[DFT-PBEsol] Mn₄Zn₃GaGe₄ (space group Amm2): net magnetization = 0.66 μ_B/atom
[hybrid DFT (HSE06)] Cs₄ZnP₂ (space group R3̄m): net magnetization = 0.00 μ_B/atom